First-principles data

Q: What does PBEsol give for La4YBiO6 [C2/m, no. 12]?
A: The average distance d_avg from Y to the 6 nearest atoms is 2.384 Å and the average distance d_avg from Bi to the 6 nearest atoms is 3.174 Å.